ZnRuO₄ (P2/c); r2SCAN shifted to the HSE06 gap; refractive index in the long-wavelength limit: 3.70; electronic contribution to the dielectric constant: 13.7; n at 589 nm: 3.73; Δn (long-wavelength limit): 0.463; Δn at 589 nm: 2.180; photon energy hν at the 1 per micron onset of direct absorption: 1.28 eV
Sr₄Nb₂O₉ (P6₃/m); r2SCAN meta-GGA; atomic volume: 15.7 Å^3/atom
Sr₂TbCu₂GaO₇ (Ima2); r2SCAN meta-GGA; vibrational Helmholtz energy A_vib at 50 K: 55 meV atom⁻¹; vibrational Helmholtz energy A_vib at 100 K: 52 meV atom⁻¹; vibrational Helmholtz energy A_vib at 200 K: 41 meV atom⁻¹; vibrational Helmholtz energy A_vib at 298 K: 20 meV atom⁻¹; vibrational Helmholtz energy A_vib at 600 K: -80 meV atom⁻¹; vibrational Helmholtz energy A_vib at 1000 K: -270 meV atom⁻¹
PdZnAl₃ (Cmce); r2SCAN meta-GGA; spectral width of the hyperbolic regime: 0.00 eV; ⟨ε_2^inter⟩ (800–2500 nm): 51
LaIn₂Al (P4/mmm); r2SCAN meta-GGA; interband imaginary permittivity ε″ at 0.5 eV: 29; interband imaginary permittivity ε″ at 0.75 eV: 17; interband imaginary permittivity ε″ at 1 eV: 28; interband imaginary permittivity ε″ at 1.25 eV: 49; interband imaginary permittivity ε″ at 1.5 eV: 43; interband imaginary permittivity ε″ at 2 eV: 26
BaSr₂UO₆ (Pc); HSE06 hybrid DFT; calculated band gap E_g: 4.17 eV
NpRh₃ (Pm3̄m), 237Np nuclear gamma resonance (NGR) spectrum; r2SCAN meta-GGA; Np Mössbauer isomer shift with respect to NpAl₂: -32 mm/s
Cs₃SbBr₂F₆ (C2/m); r2SCAN meta-GGA; effective mass of electrons: 1.20 m₀
LuCrB₄ (Pbam); r2SCAN meta-GGA; main component V_zz of the EFG tensor at Lu: -6.93 ×10²¹ V/m²; electric field gradient asymmetry η at the lutetium nucleus: 0.59; magnitude of C_Q(Lu): 585 MHz; max. NQR freq. (Lu): 121 MHz; main component V_zz of the EFG tensor at Cr: 2.15 ×10²¹ V/m²; electric field gradient asymmetry η at the chromium nucleus: 0.75
HfNbAl₆ (P4/mmm); r2SCAN meta-GGA; mean Bader basin volume V_Bader of Hf: 16.9 Å³; mean Bader basin volume V_Bader of Nb: 20.7 Å³; mean Bader basin volume V_Bader of Al: 15.6 Å³
KNaSr₂Cl₆ (R3), +0.75% [112̄0] uniaxial strain; PBEsol+D3(BJ); effective mass of electrons: 0.43 m₀
MnGaAlSe₄ (I4̄), temperature: 600 K; r2SCAN+rVV10; median phonon mean free path for heat conduction: 39 nm; median group velocity of heat-carrying phonons: 2.1 km/s; median lifetime of the phonons responsible for heat conduction: 16 ps
Sr₂FeUO₆ (P2₁/c); r2SCAN+U; shear modulus: 46.3 GPa; Young modulus: 123 GPa; Poisson's ratio (μ): 0.33; mass density: 6.68 g cm⁻³; bulk modulus (K): 117 GPa; universal anisotropic index: 0.20
Cr2VS4 (C2/m); r2SCAN meta-GGA; maximum phonon frequency: 392 cm^-1; frequency of the highest longitudinal optical (LO) mode at the Γ point: 392 cm^-1; centroid of the phonon DOS: 253 cm^-1; first-moment Debye temperature: 485 K; zero-point energy: 47.0 meV atom⁻¹
Ta2Te3 (C2/m), (20-1) surface, ending in Te over Te and Te; r2SCAN+rVV10; electron work function: 4.82 eV
BaRhBiSb (Cmcm); r2SCAN+rVV10; reflectivity at 450 nm: 38 %; reflectivity at 550 nm: 46 %; reflectivity at 633 nm: 48 %; reflectivity at 650 nm: 49 %
CaYGaGe (Amm2); r2SCAN meta-GGA; magnitude of C_Q(Ge): 26.2 MHz; max. NQR freq. (Ge): 4.36 MHz
CsRbMg₂Bi₂ (P4mm); PET-MAD-S 1.6 (machine-learned potential); formation enthalpy: -0.63 eV/atom
barium diselenide (BaSe₂) (C2/c), temperature: 300 K; r2SCAN+rVV10; upper cut-off frequency enclosing 50% of the integrated spectral thermal conductivity κ(ω) for 100 nm grains: 42 cm^-1; upper cut-off frequency enclosing 90% of the integrated spectral thermal conductivity κ(ω) for 100 nm grains: 93 cm^-1
amorphous Si64H25C11 at 2.160 g/cm³; r2SCAN+rVV10 (remark: a learned potential made the glass; the alloy has partly unmixed); harmonic c_V at 500 K: 0.995 J/(g K); harmonic c_V at 600 K: 1.04 J/(g K)
Rb2PrTe2I (P-3m1); r2SCAN+rVV10; mass density: 4.58 g cm⁻³
anatase (titanium dioxide); B3LYP; highest Γ phonon frequency (with NAC): 862 cm^-1
a-Zr₀.₈Sr₀.₂O₁.₈/GaN interface; r2SCAN with hybrid band edges (remark: a learned potential made the glass); E_v(semiconductor) - E_v(insulator): 1.088 eV
RbLiAl8V2O18 (P-3m1); r2SCAN meta-GGA; bulk modulus B_0: 65 GPa
Sc4BSeS2 (I-4m2); r2SCAN meta-GGA; Sc–B nearest-neighbor distance: 2.36 Å; Sc–S nearest-neighbor distance: 2.58 Å; Sc–Se nearest-neighbor distance: 2.62 Å
Zn₂SnGeP₄ (I4̄), strained +1.2% in shear between [100] and [001]; HSE06 hybrid DFT; calculated band gap E_g: 1.83 eV
Zr₄GeSi₃ (Pm); r2SCAN meta-GGA; shortest Si–Si bond length: 2.47 Å; Ge–Si nearest-neighbor distance: 2.54 Å; Zr–Si nearest-neighbor distance: 2.73 Å
CdGe₂O₅ (Pbam); r2SCAN meta-GGA; mass density: 6.53 g cm⁻³; formation energy ΔE_cp relative to the most competing phases: 7 meV atom⁻¹; cohesive energy per atom: 4.58 eV/atom
C8H16CuN8Ni (P-1); r2SCAN+rVV10; elastic stiffness constant C24: -0.2 GPa; elastic stiffness constant C25: -1.4 GPa; elastic stiffness constant C26: 2.0 GPa; elastic stiffness constant C34: 5.3 GPa; elastic stiffness constant C35: 6.9 GPa; elastic stiffness constant C36: 1.8 GPa
Tl₃CuCd₂F₉ (C2/m); HSE06 hybrid DFT; calculated band gap E_g: 4.12 eV
C₁₂H₁₀CrO₃S (P2₁); r2SCAN+rVV10; electron m* (∥ a): 4.5 m₀; m_e* along b: 12 m₀
Ba₂Zn₂Sb₂O (P6₃/mmc), valence-band holes; HSE06 with spin–orbit coupling; Seebeck coefficient (1e+18 cm⁻³ doping, 900 K): 433 uV/K; Seebeck coefficient (1e+19 cm⁻³ doping, 900 K): 307 uV/K; Seebeck coefficient (1e+20 cm⁻³ doping, 900 K): 153 uV/K